Calculated properties

## SrPt3Ge (P4/nmm)
DFT (r2SCAN) results
energy above the ground-state hull: 42 meV/atom
cohesion energy: 5.33 eV per atom
electronic density of states at the Fermi level N(E_F): 0.27 per eV per atom
unenhanced Sommerfeld coefficient γ: 3.20 mJ/(mol K²)
mass per unit volume: 12.82 g cm⁻³
formation energy per atom including spin-orbit coupling: -0.741 eV per atom

## Ag4La2Mg3 (Cmce)
DFT (r2SCAN) results
energy above the ground-state hull: 62 meV/atom
cohesion energy: 2.92 eV per atom
electronic density of states at the Fermi level N(E_F): 0.71 per eV per atom
unenhanced Sommerfeld coefficient γ: 15.12 mJ/(mol K²)
mass per unit volume: 6.17 g cm⁻³

## BaCa2P2 (P-3m1)
PET-OMAD-S (machine-learned potential) results
entropy S at T = 298.15 K: 173.90 J/(mol K)

## AlCo2Ni (P4/mmm), ε_[110] = -3%, uniaxial
PBEsol+DMFT results
Sommerfeld coefficient γ: 58.48 mJ/(mol K²)

## CoTi2Zn (110) surface (P4/mmm), 8.5-Å-thick slab
PBEsol+DMFT results
Sommerfeld coefficient γ: 16.600 mJ/(mol K²)

## CuPd2Y2 (C2/m)
DFT (r2SCAN) results
energy above the ground-state hull: 44 meV/atom
cohesion energy: 4.77 eV per atom
electronic density of states at the Fermi level N(E_F): 0.51 per eV per atom
unenhanced Sommerfeld coefficient γ: 6.05 mJ/(mol K²)
mass per unit volume: 7.49 g cm⁻³

## Br9Cs3LiMn2 (P-3m1)
r2SCAN+U+rVV10 results
energy above the ground-state hull: 19 meV/atom
electronic density of states at the Fermi level N(E_F): 0.14 per eV per atom
unenhanced Sommerfeld coefficient γ: 5.0 mJ/(mol K²)
mass per unit volume: 4.53 g cm⁻³

## Al2Ga4O9 (P-3c1)
DFT (r2SCAN) results
vibrational entropy at 50 K: 6 J/(mol K)
vibrational entropy at 100 K: 33 J/(mol K)
vibrational entropy at 200 K: 123 J/(mol K)
vibrational entropy at 298 K: 214 J/(mol K)
vibrational entropy at 600 K: 429 J/(mol K)
vibrational entropy at 1000 K: 609 J/(mol K)